DFT results

We ran GGA-PBE on SbOF [P213] and found that its net magnetic moment is 0.00 μB/formula unit.